DFT results

Within r2SCAN+rVV10, AgHg2InSe4 in I-42m is found to have a solar-weighted absorptance of an optically thick sample of 71 %, a T_lum (film thickness 10 nm) of 48 %, a hyperbolic bandwidth of 0.00 eV and a mean imaginary dielectric constant ε₂ due to interband transitions at wavelengths of 800 to 2500 nm of 3.3.
In₂S in P31m was studied in r2SCAN+rVV10, where its solar-weighted absorptance of an optically thick sample equals 43 %, its T_lum (film thickness 10 nm) equals 21 %, its hyperbolic bandwidth equals 0.00 eV and its mean imaginary dielectric constant ε₂ due to interband transitions at wavelengths of 800 to 2500 nm equals 39.
Ca₃Cu₂Ge₂P₄ in P3̄m1 was studied in r2SCAN+rVV10, where its solar-weighted absorptance of an optically thick sample equals 62 %, its T_lum (film thickness 10 nm) equals 28 %, its hyperbolic bandwidth equals 0.00 eV and its mean imaginary dielectric constant ε₂ due to interband transitions at wavelengths of 800 to 2500 nm equals 1.2.
Within r2SCAN+rVV10, Ba₂AgBi₂ in C2/m is found to have a solar-weighted absorptance of an optically thick sample of 58 %, a T_lum (film thickness 10 nm) of 28 %, a hyperbolic bandwidth of 0.00 eV and a mean imaginary dielectric constant ε₂ due to interband transitions at wavelengths of 800 to 2500 nm of 6.6.
CaAlAs in Cmcm was studied in DFT (r2SCAN), where its solar-weighted absorptance of an optically thick sample equals 65 %, its T_lum (film thickness 10 nm) equals 41 %, its hyperbolic bandwidth equals 0.00 eV and its mean imaginary dielectric constant ε₂ due to interband transitions at wavelengths of 800 to 2500 nm equals 2.3.
Within DFT (r2SCAN), Ca₃Al₂Si₄ in C2/m is found to have a solar-weighted absorptance of an optically thick sample of 52 %, a T_lum (film thickness 10 nm) of 22 %, a hyperbolic bandwidth of 0.00 eV and a mean imaginary dielectric constant ε₂ due to interband transitions at wavelengths of 800 to 2500 nm of 12.